{"formula": "monoclinic InAlTe₃", "sg": "P2₁/m", "xc": "PET-OMAD-S+D3(BJ) (machine-learned potential)", "remark": "doubtful: it relaxed to a cell whose proportions differ from the given one's by over 8%; without LO-TO splitting", "top zone-centre optical mode [1/cm]": 384}